formula; symmetry; system; method; remark; result
Sc2Pd; Fd-3m; -; r²SCAN; -; "reflectance at 450 nm 47 %; reflectance at 550 nm 51 %; reflectance at 633 nm 49 %; reflectance at 650 nm 49 %"
hexagonal Ti₆GaAs₂; P-62m, hexagonal; -; r²SCAN; -; "stiffness matrix element C11 257 GPa; stiffness matrix element C12 99.2 GPa; stiffness matrix element C13 94.3 GPa; stiffness matrix element C33 190 GPa; stiffness matrix element C44 87.2 GPa"
rhombohedral NaGaSe₂; R-3m, rhombohedral; -; WC; -; electron effective mass 0.32 m_0
orthorhombic MgCd₂Hg₂Se₅; Imm2, orthorhombic; -; PBEsol; doubtful: it relaxed to a cell whose proportions differ from the given one's by over 8%; volume 28.1 Å^3/atom
MgNb2N4; R-3m; -; r²SCAN; -; "largest atomic magnetic moment 0.37 μB; μ_0M 0.00 T; magnitude of the spin polarization at the Fermi level 0.00 %; energy of the lowest non-ferromagnetic order relative to the ferromagnetic state -14 meV per magnetic atom"
Rb3CaCe3Se8; R-3m; -; r2SCAN+rVV10; -; mean energy of the filled selenium 4p states measured from the Fermi level -1.96 eV
cubic ZrFeIrAl; F-43m, cubic; -; r²SCAN; -; K_0 206 GPa
monoclinic PbIn₂UCl₈; P2/m, monoclinic; -; r2SCAN+rVV10; -; "in-plane hole effective mass 3.3 m_0; density of states effective mass of holes 2.1 m_0; effective valence band density of states (300 K) 7.4e+19 cm⁻³; splitting between the top valence band and the next same-spin band 0.10 eV; separation of the valence-band edges of the two spin channels 0.29 eV"
Sc2CuAu2ZnAl2; P-4m2; -; r²SCAN; -; "stiffness matrix element C11 188 GPa; stiffness matrix element C12 64.2 GPa; stiffness matrix element C13 108 GPa; stiffness matrix element C33 142 GPa; stiffness matrix element C44 60.5 GPa; stiffness matrix element C66 17.9 GPa"
β-Mg₂Si (111) with a bcc K (110) overlayer; -; -; r2SCAN+rVV10 with HSE06 band edges; this method failed a lab check: a barrier's change between two metals on one substrate; "barrier height Φ_Bn -0.115 eV; barrier height Φ_Bp 0.652 eV"
anti-Ruddlesden-Popper Ca₄Sb₂O; -; Sb vacancy defect; HSE06; further charges may be stable; "trap level E_t − E_v (2+/+) 0.65 eV; trap depth E_c − E_t (2+/+) 0.89 eV; trap level E_t − E_v (+/0) 1.54 eV; trap depth E_c − E_t (+/0) 0.00 eV"
cubic BiCu₃O₄; Pm-3n, cubic; -; r²SCAN; -; calculated band-gap energy 0.00 eV
RbLiHgF6; P312; -; r²SCAN; -; "magnitude of m_s(Hg) with SOC 0.57 μB; magnitude of m_s(F) with SOC 0.23 μB; net μ_spin (SOC) 1.97 μB per formula unit"
Ge8Se7S; P-1; N on Se's site, site 2i at 0.39 0.41 0.65; r2SCAN+rVV10 with HSE06 band edges; further charges may be stable; "unpaired electron count at charge 0 1; unpaired electron count at charge -1 0.00"
4H-tin diselenide; -; -; HSE06 + SOC; -; "Seebeck coefficient S of the undoped material at 600 K -573 μV/K; Seebeck coefficient S of the undoped material at 900 K -431 μV/K"
monoclinic MnPaTeS₂; P2₁/m, monoclinic; -; r²SCAN; -; "calculated smallest direct gap 0.42 eV; calculated fundamental gap including spin–orbit effects 0.24 eV"
cubic Rb₃AuO (110) on a cubic CaF₂ (110) substrate; -; -; r2SCAN+rVV10 with HSE06 band edges; -; "band offset VBM(film) − VBM(substrate) 4.92 eV; band offset CBM(film) − CBM(substrate) -3.60 eV"
orthorhombic PtAu₅; Cmmm, orthorhombic; (100) in-plane biaxial strain of -3.6%; EAM (force field); -; lowest zone-centre optic mode frequency (negative when imaginary) 59.70 cm-1
tetragonal Ag₂ZnSnTe₄; I-4, tetragonal; H interstitial, Δμ at the growth limit of lowest defect ΔH_f; r2SCAN+rVV10 with HSE06 band edges; -; formation energy with the Fermi level at midgap 1.70 eV
tetragonal RhPd₁₅Bi₄; P4/mmm, tetragonal; -; r²SCAN; -; E_f -0.16 eV atom⁻¹
Ni8PdPt6; C2/m; -; r²SCAN; -; electronic density of states N(E_F) with SO coupling 0.99 per eV per atom
orthorhombic La₃PdSi₂; Pnma, orthorhombic; -; r²SCAN; -; "La 5d orbital occupancy per atom 2.0; mean energy of the filled lanthanum 5d states measured from the Fermi level -1.97 eV; La 4f orbital occupancy per atom 0.2; mean energy of the filled lanthanum 4f states measured from the Fermi level -1.50 eV; Pd 4d orbital occupancy per atom 9.2; mean energy of the filled palladium 4d states measured from the Fermi level -3.65 eV"
rhombohedral tristrontium tungstate (Sr₃WO₆); R-3, rhombohedral; Nd substituting for Sr; r2SCAN with HSE06 band edges; further charges may be stable; "zero-phonon line energy E_ZPL for capture of a hole by the defect with charge 0 3.75 eV; relaxation energy E_rel (hole capture, initial charge 0) 0.93 eV; average phonon energy ⟨ħω⟩ for hole trapping at a defect of charge 0 78 meV; lower bound on the electron–phonon coupling strength (Huang–Rhys S) for hole capture at defect charge 0 12.0; classical NMP hole-capture barrier (initial charge state 0) 2.12 eV; emission peak energy for radiative hole capture in charge state 0 2.81 eV"
monoclinic Sc₆Se₅; C2/m, monoclinic; -; HSE06; -; calculated band-gap energy 0.00 eV
orthorhombic Mg₈In₂Ga; Immm, orthorhombic; -; r²SCAN; -; "stiffness matrix element C44 24.6 GPa; stiffness matrix element C55 13.8 GPa; stiffness matrix element C66 29.2 GPa"
tetragonal Co₃InSn₂; P4mm, tetragonal; -; SCAN+rVV10; doubtful: it includes the strain energy of another functional's geometry; E_f 0.15 eV atom⁻¹
monoclinic InTi₂Cl₈; C2/m, monoclinic; -; r2SCAN+U+rVV10; -; splitting between the top valence band and the next same-spin band 1.66 eV
Cu2Ga2TeSe3; C2; holes; HSE06 + SOC; -; "S (600 K, doping 1e+18 cm⁻³) 585 μV/K; S (600 K, doping 1e+19 cm⁻³) 389 μV/K; S (600 K, doping 1e+20 cm⁻³) 210 μV/K; S (600 K, doping 1e+21 cm⁻³) 91 μV/K"
monoclinic zirconium tetrafluoride (ZrF₄); C2/c, monoclinic; -; r²SCAN; -; "Fröhlich coupling constant α for electrons 4.93; electron polaron stabilization energy 356 meV; conduction-band polaron mass 5.2 m_0; hole polaron coupling constant (Froehlich alpha) 9.22; average LO phonon energy 67 meV"
monoclinic Co₃Zn₂₂; C2/m, monoclinic; -; r²SCAN; -; "cobalt 3d density of states at the Fermi energy per eV per cobalt atom 1.25; zinc 3d density of states at the Fermi energy per eV per zinc atom 0.007"
monoclinic ordered CuBr₁.₅Cl₀.₅; C2/m, monoclinic; -; r2SCAN+rVV10; -; hole mass along the b-axis 0.33 m_0
hexagonal Mg₅Al; P-62m, hexagonal; -; r²SCAN; -; "reflectance at 450 nm 90 %; reflectance at 550 nm 89 %; reflectance at 633 nm 89 %; reflectance at 650 nm 89 %"